Simulation summary

At the r2SCAN+rVV10 with HSE06 band edges level, the AlGaAs2(001) [zincblende (100)]/SiO2(001) (I-42d) interface shows a valence offset (film less substrate) of 4.85 eV and a conduction offset (film less substrate) of -1.23 eV.

According to r2SCAN, Nb3O7F (Cm, No. 8) (at T = 300 K) has a lattice thermal conductivity within one 100 nm grain (a) of 5.0 W/(m K), a lattice thermal conductivity within one 100 nm grain (b) of 5.3 W/(m K) and a lattice thermal conductivity within one 100 nm grain (c) of 6.6 W/(m K).

According to r2SCAN, GeV4Te4S4 (F-43m, No. 216) has a mean Bader basin volume (Ge) of 20.6 Å³, a mean Bader basin volume (V) of 10.5 Å³, a mean Bader basin volume (Te) of 33.5 Å³ and a mean Bader basin volume (S) of 29.0 Å³.

At the HISS+SOC level, Rb2TlI3 (Immm, No. 71) (-1.5% (001) biaxial strain) shows a lowest optical phonon at the zone centre (negative if imaginary) of 24.37 cm⁻¹.

At the r2SCAN+rVV10 level, a (111)-oriented surface of Cs2UO2(NO3)4 (P2_1/c, No. 14) shows a surface ionization energy of 6.88 eV.

According to HSE06 + spin-orbit coupling, holes in grumiplucite (Bi2HgS4) (C2/m) has a Seebeck coefficient at 900 K (doping 1e+18 per cm³) of 719 μV/K, a Seebeck coefficient at 900 K (doping 1e+19 per cm³) of 523 μV/K, a Seebeck coefficient at 900 K (doping 1e+20 per cm³) of 334 μV/K and a Seebeck coefficient at 900 K (doping 1e+21 per cm³) of 179 μV/K.

At the HSE06 level, interstitial Ta in AlTaO4 (C2/m) shows a transition level above valence band (+2/+1) of 3.99 eV, a transition level below conduction band (+2/+1) of 1.76 eV, a transition level above valence band (+1/0) of 4.65 eV, a transition level below conduction band (+1/0) of 1.10 eV, a transition level above valence band (0/-1) of 5.01 eV and a transition level below conduction band (0/-1) of 0.73 eV.

According to r2SCAN, AgBiO2 (C2/m) has a volume of 18.5 Å³ per atom.

According to r2SCAN, BaMg3GeN4 (Cm, No. 8) has a hole Frohlich coupling of 3.05, a hole polaron binding of 176 meV and a mean longitudinal polar phonon of 55 meV.

According to r2SCAN+rVV10, C29H29NO8S2 (P1, No. 1) has a volume of 9.8 Å³ per atom.

At the r2SCAN level, CaAlCmO4 (I4mm, No. 107) shows a volume of 11.6 Å³ per atom.

According to r2SCAN, EuNb8O14 (Pbam, No. 55) has a mean Bader basin volume (Eu) of 18.0 Å³, a mean Bader basin volume (Nb) of 11.1 Å³ and a mean Bader basin volume (O) of 12.5 Å³.

According to r2SCAN, Fe2Ni5Cu (I4/mmm) has an electrons per atom (filled shells, Fe 3d) of 6.6, a band centre from the Fermi level (filled shells, Fe 3d) of -3.77 eV, an electrons per atom (filled shells, Ni 3d) of 8.8, a band centre from the Fermi level (filled shells, Ni 3d) of -2.37 eV, an electrons per atom (filled shells, Cu 3d) of 9.7 and a band centre from the Fermi level (filled shells, Cu 3d) of -3.40 eV.

According to AM05, Cs4Ge(P2Se6)2 (Pca2_1, No. 29) (remark: it relaxed far from the starting structure) has a calculated band gap of 1.63 eV. As measured, Cs4Ge(P2Se6)2 (orthorhombic) has a band gap of 2.0 eV.

At the r2SCAN level, Cu3In (P63/mmc) shows a calculated band gap of 0.00 eV.

According to r2SCAN+rVV10 with HSE06 band edges, PdCoO2(0001)/polar orthorhombic ZrO2(210) (remark: this method failed a lab check: a barrier's change between two metals on one substrate) has an electron barrier of 1.88 eV and a hole barrier of 3.62 eV.

At the r2SCAN level, Mo2BC (molybdenum borocarbide) (Cmcm, No. 63) shows a resistivity times mean free path along worst axis of 23.7 ×10⁻¹⁶ Ω m².

According to r2SCAN, La9AlSn2 (P4/mmm) has a shear modulus of 24.2 GPa, a Young's modulus of 60.7 GPa, a Poisson ratio of 0.25, a density of 6.59 g/cm³, a hydrostatic bulk modulus of 41.2 GPa and a universal anisotropy index of 0.33.

According to r2SCAN, Rb2LiRhF6 (R-3m, No. 166) has an energy above hull of 0.0 meV/atom, a cohesive energy of 4.05 eV/atom and a density of 4.57 g/cm³.

According to r2SCAN, Hf3Pt3Sb4 (I-43d) has a quadrupole coupling size (Sb) of 210 MHz and a highest NQR line (Sb) of 62.9 MHz.

According to HSE06, KTaAs2 (I-42d, No. 122) (-0.8% (001) biaxial strain) has a calculated smallest direct gap of 1.035 eV, an energy relative to the unstrained cell of 0.428 meV/atom and a mean in-plane stress, positive in tension of -0.251 GPa.

At the r2SCAN level, MgPd2Zn (P4/mmm, No. 123) shows a shear modulus of 52.8 GPa, a Young's modulus of 139 GPa, a Poisson ratio of 0.32, a density of 8.50 g/cm³, a hydrostatic bulk modulus of 126 GPa and a universal anisotropy index of 1.2.

According to r2SCAN+U, Cu3ZnMn4O12 (Im-3, No. 204) has an energy of formation of -1.45 eV per atom.

According to r2SCAN+rVV10, orthorhombic tin monoselenide (Pnma, No. 62) (remark: without LO-TO splitting) has a top optical phonon of 194 cm⁻¹.

According to PBEsol+DMFT at 600 K with a fixed double counting, Ti3W (P21/m) has a magnetic ions' share of the states at the poorer edge of the gap by DMFT, taken as 0 if there is no gap or a wide band sets it of 0.00 %.

According to HSE06, ZnIr2Sn2 (P-3m1, No. 164) has an elastic constant C33 of 303.5 GPa, an elastic constant C44 of 66.77 GPa, a Poisson's ratio (Hill average) of 0.336, a longitudinal speed of sound in a polycrystal of 4.380 km/s, a transverse speed of sound in a polycrystal of 2.179 km/s and an elastic Debye temperature of 277.8 K.

At the r2SCAN level, VPt2S6 (R-3) (spins alternating (0001) planes) shows a largest spin moment on one atom of 1.392 μB.

According to r2SCAN+SOC, Sr2MgIr4Sb3 (P-4m2, No. 115) has a density of states within about 0.4 eV of the Fermi level of 0.484 states/eV per atom.

According to r2SCAN, Zr3Ti2Si3 (P6_3/mcm, No. 193) has a resistivity times mean free path of 31.0 10⁻¹⁶ Ω m², a resistivity times mean free path, along the best axis of 28.4 10⁻¹⁶ Ω m², a resistivity times mean free path, along the worst axis of 37.8 10⁻¹⁶ Ω m² and a spin polarisation of the current, negative for the minority spin of 0.00 %.

At the r2SCAN level, V6CoPt (Pm-3) shows an interband ε2 (3 eV) of 18 and an interband ε2 (5 eV) of 8.5.

At the r2SCAN level, BaNi5P3 (Cmcm, No. 63) shows an interband ε2 (0.5 eV) of 62, an interband ε2 (0.75 eV) of 36, an interband ε2 (1 eV) of 31, an interband ε2 (1.25 eV) of 25, an interband ε2 (1.5 eV) of 23 and an interband ε2 (2 eV) of 19.

At the r2SCAN+rVV10 level, Nb3WTe6Se2 (Imm2, No. 44) shows a mean Bader charge (Nb) of 1.21 e, a mean Bader charge (W) of 1.03 e, a mean Bader charge (Te) of -0.54 e and a mean Bader charge (Se) of -0.71 e.